Within DFT (r2SCAN), Sc6AsS5 (C2/m) is found to have a 11 component of the elastic stiffness tensor in Voigt notation of 175 GPa, a 12 component of the elastic stiffness tensor in Voigt notation of 56.6 GPa, a 13 component of the elastic stiffness tensor in Voigt notation of 76.1 GPa, a 22 component of the elastic stiffness tensor in Voigt notation of 176 GPa, a 23 component of the elastic stiffness tensor in Voigt notation of 75.2 GPa and a 33 component of the elastic stiffness tensor in Voigt notation of 157 GPa.
Within DFT (r2SCAN), IrPTe (Pbca) is found to have a 44 component of the elastic stiffness tensor in Voigt notation of 73.6 GPa, a 55 component of the elastic stiffness tensor in Voigt notation of 89.4 GPa and a 66 component of the elastic stiffness tensor in Voigt notation of 99.2 GPa.
C9H10N2O5 (P-1) was studied in r2SCAN+rVV10, where its 44 component of the elastic stiffness tensor in Voigt notation equals 13.4 GPa, its 55 component of the elastic stiffness tensor in Voigt notation equals 6.9 GPa, its 66 component of the elastic stiffness tensor in Voigt notation equals 10.4 GPa, its 14 component of the elastic stiffness tensor in Voigt notation equals 2.7 GPa, its 15 component of the elastic stiffness tensor in Voigt notation equals -4.7 GPa and its 16 component of the elastic stiffness tensor in Voigt notation equals -4.7 GPa.
Within DFT (r2SCAN), PbCdCa (P-62m) is found to have a 11 component of the elastic stiffness tensor in Voigt notation of 71.1 GPa, a 12 component of the elastic stiffness tensor in Voigt notation of 28.3 GPa, a 13 component of the elastic stiffness tensor in Voigt notation of 28.7 GPa, a 33 component of the elastic stiffness tensor in Voigt notation of 75.9 GPa and a 44 component of the elastic stiffness tensor in Voigt notation of 29.3 GPa.
Within DFT (r2SCAN), RuNi<sub>4</sub>W (Cmmm) is found to have a 11 component of the elastic stiffness tensor in Voigt notation of 386 GPa, a 12 component of the elastic stiffness tensor in Voigt notation of 210 GPa, a 13 component of the elastic stiffness tensor in Voigt notation of 205 GPa, a 22 component of the elastic stiffness tensor in Voigt notation of 330 GPa, a 23 component of the elastic stiffness tensor in Voigt notation of 211 GPa and a 33 component of the elastic stiffness tensor in Voigt notation of 384 GPa.
Within DFT (r2SCAN), Mg4B6O12S (I-43m) is found to have a 11 component of the elastic stiffness tensor in Voigt notation of 267 GPa, a 12 component of the elastic stiffness tensor in Voigt notation of 130 GPa and a 44 component of the elastic stiffness tensor in Voigt notation of 86.9 GPa.
Within DFT (r2SCAN), Ga<sub>2</sub>CoSe<sub>4</sub> (I-4) is found to have a 11 component of the elastic stiffness tensor in Voigt notation of 63.9 GPa, a 12 component of the elastic stiffness tensor in Voigt notation of 31.7 GPa, a 13 component of the elastic stiffness tensor in Voigt notation of 33.5 GPa, a 33 component of the elastic stiffness tensor in Voigt notation of 69.2 GPa, a 44 component of the elastic stiffness tensor in Voigt notation of 36.5 GPa and a 66 component of the elastic stiffness tensor in Voigt notation of 37.6 GPa.
KGeTe<sub>3</sub> (P-1) was studied in r2SCAN+rVV10, where its 45 component of the elastic stiffness tensor in Voigt notation equals 2.8 GPa, its 46 component of the elastic stiffness tensor in Voigt notation equals -1.8 GPa and its 56 component of the elastic stiffness tensor in Voigt notation equals -0.9 GPa.
Mg2CrSbO6 (P21/m) was studied in r2SCAN+U, where its 46 component of the elastic stiffness tensor in Voigt notation equals -2.2 GPa.
Within DFT (r2SCAN), BiNi<sub>2</sub>Y<sub>5</sub> (I4/mcm) is found to have a 11 component of the elastic stiffness tensor in Voigt notation of 86.1 GPa, a 12 component of the elastic stiffness tensor in Voigt notation of 55.2 GPa, a 13 component of the elastic stiffness tensor in Voigt notation of 52.3 GPa, a 33 component of the elastic stiffness tensor in Voigt notation of 75.9 GPa, a 44 component of the elastic stiffness tensor in Voigt notation of 33.3 GPa and a 66 component of the elastic stiffness tensor in Voigt notation of 22.3 GPa.
Within DFT (r2SCAN), In<sub>2</sub>IrY (Cmcm) is found to have a 44 component of the elastic stiffness tensor in Voigt notation of 47.8 GPa, a 55 component of the elastic stiffness tensor in Voigt notation of 75.7 GPa and a 66 component of the elastic stiffness tensor in Voigt notation of 28.4 GPa.
InCu<sub>2</sub>Ge (P2<sub>1</sub>/m) was studied in DFT (r2SCAN), where its 44 component of the elastic stiffness tensor in Voigt notation equals 47.3 GPa, its 55 component of the elastic stiffness tensor in Voigt notation equals 14.9 GPa, its 66 component of the elastic stiffness tensor in Voigt notation equals 61.7 GPa, its 15 component of the elastic stiffness tensor in Voigt notation equals 2.2 GPa, its 25 component of the elastic stiffness tensor in Voigt notation equals -5.2 GPa and its 35 component of the elastic stiffness tensor in Voigt notation equals -20.5 GPa.
Within DFT (r2SCAN), Mg2Co3As (R-3m) is found to have a 11 component of the elastic stiffness tensor in Voigt notation of 220 GPa, a 12 component of the elastic stiffness tensor in Voigt notation of 67.0 GPa, a 13 component of the elastic stiffness tensor in Voigt notation of 62.8 GPa, a 33 component of the elastic stiffness tensor in Voigt notation of 249 GPa, a 44 component of the elastic stiffness tensor in Voigt notation of 69.3 GPa and a 14 component of the elastic stiffness tensor in Voigt notation of 17.9 GPa.
Bi<sub>2</sub>La<sub>3</sub>Sb (Immm) was studied in r2SCAN+rVV10, where its 11 component of the elastic stiffness tensor in Voigt notation equals 94.2 GPa, its 12 component of the elastic stiffness tensor in Voigt notation equals 14.8 GPa, its 13 component of the elastic stiffness tensor in Voigt notation equals 53.9 GPa, its 22 component of the elastic stiffness tensor in Voigt notation equals 134 GPa, its 23 component of the elastic stiffness tensor in Voigt notation equals 14.8 GPa and its 33 component of the elastic stiffness tensor in Voigt notation equals 94.1 GPa.
Within DFT (r2SCAN), tetragonal Co4TmB4 (P4_2/nmc, no. 137) is found to have a 11 component of the elastic stiffness tensor in Voigt notation of 445 GPa, a 12 component of the elastic stiffness tensor in Voigt notation of 159 GPa, a 13 component of the elastic stiffness tensor in Voigt notation of 118 GPa, a 33 component of the elastic stiffness tensor in Voigt notation of 492 GPa, a 44 component of the elastic stiffness tensor in Voigt notation of 75.7 GPa and a 66 component of the elastic stiffness tensor in Voigt notation of 152 GPa.
Within r2SCAN+U, V<sub>2</sub>BaSbO<sub>8</sub> (P-3) is found to have a 11 component of the elastic stiffness tensor in Voigt notation of 49.9 GPa, a 12 component of the elastic stiffness tensor in Voigt notation of 5.7 GPa, a 13 component of the elastic stiffness tensor in Voigt notation of 24.5 GPa, a 33 component of the elastic stiffness tensor in Voigt notation of 81.4 GPa, a 44 component of the elastic stiffness tensor in Voigt notation of 30.7 GPa and a 14 component of the elastic stiffness tensor in Voigt notation of 1.5 GPa.